DFT results

1. NiAl₈ (I4/mmm), Si substituting for Al (Si_Al) (next to 11 Al and 1 Ni), sublattice concentration 1/24: revTPSS (remark: doubtful: it includes the strain energy of another functional's geometry) substitution energy 0.12 eV
2. TiHf₄NbC₆ (P3m1), P substituting for C (P_C) (site 1 of 6), sublattice concentration 1/24: optB88-vdW (remark: doubtful: it includes the strain energy of another functional's geometry) substitution energy 1.05 eV
3. anatase TiO2 (I4_1/amd, #141), K substitutional on Ti, 1 out of 10: HSE06 (remark: doubtful: it includes the strain energy of another functional's geometry) substitution energy 12.86 eV
4. Li₃MgAl₄ (P-4m2), Ag substituting for Li (Ag_Li) (14-fold site), sublattice concentration 1/12: PBEsol substitution energy 0.11 eV
5. MgZrNb₂O₈ (P2), Y substituting for Zr (Y_Zr), sublattice concentration 1/4: optPBE-vdW (remark: doubtful: it includes the strain energy of another functional's geometry) substitution energy 1.99 eV
6. TlCl (Fm-3m), Mg substituting for Tl (Mg_Tl), sublattice concentration 1/16: PBEsol substitution energy -0.61 eV
7. monoclinic Ga₂S₃, Mn substituting for Ga (Mn_Ga) (site 1 of 2), sublattice concentration 1/24: r2SCAN substitution energy 0.55 eV
8. In3P2As (P-4m2), Fe substituting for In (site 2 of 3), 1 in 24: MACE-MPA-0 (machine-learned potential) substitution energy 1.31 eV
9. Al₂SSe₂ (I4₁md), As substituting for S (As_S), sublattice concentration 1/6: PBEsol substitution energy 2.41 eV
10. CuCdAlTe₃ (Cm), Hg substituting for Cu (Hg_Cu), sublattice concentration 1/6: r2SCAN+rVV10 (remark: doubtful: it includes the strain energy of another functional's geometry) substitution energy 1.12 eV
11. YCuSnS₃ (Ama2), Ag substituting for Cu (Ag_Cu), sublattice concentration 1/6: SevenNet-l3i5 (machine-learned potential) substitution energy 0.46 eV
12. SrPd₆Si₄ (P-6m2), Pt substituting for Pd (Pt_Pd) (12-fold site), sublattice concentration 1/18: HSE06 (remark: doubtful: it includes the strain energy of another functional's geometry) substitution energy -0.22 eV